First-principles data

* WNa₂O₂F₄ in C2/m: PET-OMat-S (machine-learned potential) cell volume (18 atoms) 297.8 Å³, volume per atom 16.54 Å³
* Zr₁₁Pb₂N₁₀ in P-3m1: DFT-r2SCAN cell volume (Z = 1) 324.1 Å³, volume per atom 14.09 Å³
* PtSrBaBr in P2₁/m: r2SCAN+SOC cell volume 260.3 Å³, number of atoms in the cell 8
* HgZn₃Ca₃ in Imm2: DFT-HSE06 cell volume (14 atoms) 365.5 Å³
* Co₈Mn₃Si₅ in Pm-3m: DFT-r2SCAN cell volume (Z = 1) 173.0 Å³
* NiAg5In4 in C2/m: PET-OMat-S (machine-learned potential) cell volume (Z = 2) 426.2 Å³, volume per atom 21.31 Å³
* CuAu₃ in Pm-3m: rev-vdW-DF2 cell volume 64.98 Å³, number of atoms in the cell 4
* ZnHf₃C₂ in P6₃/mmc: DFT-r2SCAN cell volume 182.4 Å³, number of atoms in the cell 12, volume per atom 15.20 Å³
* LiNa₂K₃AsP₁₇ in P1: DFT-r2SCAN cell volume (24 atoms) 620.2 Å³
* Mo₂W₂B₃ in Imm2: DFT-r2SCAN cell volume (14 atoms) 160.3 Å³
* GaZn₃Ca in Fmm2: SevenNet-0 (machine-learned potential) cell volume (20 atoms) 386.5 Å³
* TiGeO₄ in I-4m2: PBEsol+U cell volume 133.1 Å³, number of atoms in the cell 12, volume per atom 11.09 Å³
* W₅Ti₃ in Cmmm: DFT-PBEsol cell volume 248.0 Å³, number of atoms in the cell 16
* ilmenite TiNiO3 in R-3: DFT-PBEsol cell volume (hexagonal axes, Z = 6) 294.2 Å³
* Mg2NbS2F3 in P-6m2: DFT-r2SCAN cell volume 119.7 Å³, number of formula units Z 1, volume per atom 14.96 Å³
* Zn₂Ba₃P₄ in C2/m: DFT-r2SCAN cell volume 465.9 Å³, number of formula units Z 2
* BePb3S4 in C2/m: DFT-PBEsol cell volume 395.6 Å³, number of formula units Z 2
* SnHf₄S₉Se in P3m1: r2SCAN+D3(BJ) cell volume (15 atoms) 339.3 Å³, volume per atom 22.62 Å³
* BeBaPH in P3m1: DFT-PBEsol cell volume (Z = 1) 67.34 Å³
* LaIrPH in P4/nmm: DFT-r2SCAN cell volume 131.5 Å³, number of formula units Z 2, volume per atom 16.44 Å³
* Ti2RuAl in P4/mmm: DFT-PBEsol cell volume 59.57 Å³, number of formula units Z 1, volume per atom 14.89 Å³
* AlGaSc₂O₆ in R3: MACE-MPA-0+D3(BJ) (machine-learned potential) cell volume (hexagonal axes) 622.9 Å³, number of formula units Z 6
* GaInSSe in P-6m2: PET-OMat-S+D3(BJ) (machine-learned potential) cell volume 202.1 Å³, number of formula units Z 2, volume per atom 25.27 Å³
* CsLiS in P4/nmm: DFT-HSE06 cell volume (Z = 2) 157.8 Å³, volume per atom 26.30 Å³
* YIn₃Sb₂Te₆ in Cm: PET-OMAD-S (machine-learned potential) cell volume 772.0 Å³, number of atoms in the cell 24
* BaMnCoP2 in I-4m2: MACE-MPA-0 (machine-learned potential) cell volume 182.6 Å³, number of atoms in the cell 10
* MgScSe2 in R-3m: SCAN cell volume (hexagonal axes) 244.6 Å³, number of atoms in the cell 12, volume per atom 20.38 Å³
* Au2Ir2Te5 in P21/m: r2SCAN+rVV10 cell volume (72 atoms) 1712 Å³
* W₂NbTa in P2/m: SevenNet-0 (machine-learned potential) cell volume 68.51 Å³, number of formula units Z 1
* NaYPu2S4 in P2/m: DFT-r2SCAN cell volume (Z = 1) 178.8 Å³, volume per atom 22.35 Å³
* Cr2Te in Cmcm: DFT-PBEsol (remark: doubtful) cell volume (12 atoms) 219.2 Å³
* PbAg₃P₇ in P2₁/m: DFT (LDA) cell volume 427.9 Å³, number of atoms in the cell 22